Simulation summary

According to PBE+D3(BJ), cubic antiperovskite Ca3NSb has a conventional cell volume of 112.1 Å³ and a number of formula units Z of 1.
According to r2SCAN+rVV10, Cs2SnIBr3 (I4mm) has a unit-cell volume (Z = 2) of 611.8 Å³.
At the r²SCAN level, MgSc2HfO6 (magnesium scandium hafnium oxide) (R3) shows a volume of the unit cell (hexagonal axes) of 347.1 Å³, a number of atoms in the cell of 30 and a volume per atom of 11.57 Å³.
At the MACE-MPA-0 (machine-learned potential) level, ScInS2Se (P2/m) shows a conventional cell volume (Z = 1) of 117.0 Å³ and a volume per atom of 23.40 Å³.
At the r²SCAN level, YSc6InN8 (yttrium scandium indium nitride) (C2/m) shows a cell volume (Z = 2) of 385.7 Å³ and a volume per atom of 12.05 Å³.
According to r²SCAN, NaSr3Si4 (Pmm2) has a unit cell volume (8 atoms) of 215.2 Å³.
According to rev-vdW-DF2, tellurantimony (antimony(III) telluride) has a unit cell volume (hexagonal axes, 15 atoms) of 491.4 Å³.
According to PET-OMat-S (machine-learned potential), YSc3Ru6Ni2 intermetallic (R3m) has a volume of the conventional unit cell (hexagonal axes) of 579.1 Å³ and a number of formula units Z of 3.
According to HSE, Cu2CdGeTe3Se (Cm) has a conventional cell volume (Z = 2) of 439.2 Å³ and a volume per atom of 27.45 Å³.
At the GGA-PBE level, GaAlPSb (R3m) shows a unit cell volume (hexagonal axes) of 301.5 Å³ and a number of atoms in the cell of 12.
According to PET-OMat-S (machine-learned potential), BaMgAuZn intermetallic (R3m) has a unit-cell volume (hexagonal axes, Z = 3) of 335.4 Å³.
At the PET-OMat-S (machine-learned potential) level, Ti3Au4Al intermetallic (I4/mmm) shows a cell volume V (Z = 2) of 273.8 Å³.